First-principles data

Nb₃AsP₆O₂₄ in R3
functional: r2SCAN
computed minimum direct energy gap: 2.33 eV

Ba₃Al₂O₅Cl₂ in I2₁3
functional: HSE06
computed minimum direct energy gap: 5.87 eV
computed band gap including spin-orbit coupling: 5.85 eV

C₁₃H₁₀N₂O₂ in P1̄
functional: r2SCAN+rVV10
computed minimum direct energy gap: 3.24 eV

Sr₃MgRh₂O₉ in P3̄m1
functional: HSE06
computed minimum direct energy gap: 0.88 eV

In₄Sn₃O₁₂ in P1̄
functional: GW (G₀W₀@r2SCAN)
computed minimum direct energy gap: 3.09 eV
quasiparticle renormalization factor Z at the VBM: 0.76
Z_CBM: 0.83
computed band gap including spin-orbit coupling: 3.06 eV
computed SOC-corrected minimum direct gap: 3.10 eV
measured: In4Sn3O12 (R-3): optical gap 3.5 eV (rough estimate from transmission spectrum, degenerate n-type sputtered film, optical transmission); In4Sn3O12 (phase not stated): optical gap 3.5 eV (film, 1e+21 carriers per cm³, 298 K, rough value, sputtered at room temperature, degenerate n-type, optical transmission)

CaY₂BiO₆ in R3
functional: HSE06
computed minimum direct energy gap: 1.34 eV
computed band gap including spin-orbit coupling: 1.29 eV

LaCu₂O₄ in C2/c
functional: HSE06
computed minimum direct energy gap: 2.13 eV
volumetric mass density: 6.52 g/cm3
signed distance to the hull of all other phases (positive above): 9 meV atom⁻¹

Cs₂Zr(PO₄)₂ in P3̄m1
functional: r2SCAN
computed minimum direct energy gap: 4.83 eV

Cu(OH)Br in P2₁/c
functional: HSE06+D3
computed minimum direct energy gap: 3.03 eV
volumetric mass density: 4.56 g/cm3

Rb₂PbI₂F₂ in I4/mmm
functional: r2SCAN+rVV10
computed minimum direct energy gap: 3.34 eV
computed band gap including spin-orbit coupling: 2.47 eV

CaZnCl₄ in I4₁/a
functional: HSE06
computed minimum direct energy gap: 5.96 eV
computed band gap including spin-orbit coupling: 5.93 eV

SnO₂ in P2₁/c
functional: HSE06
computed minimum direct energy gap: 3.23 eV
measured: SnO2 (rutile, P42/mnm): band gap 3.7 eV (0 K)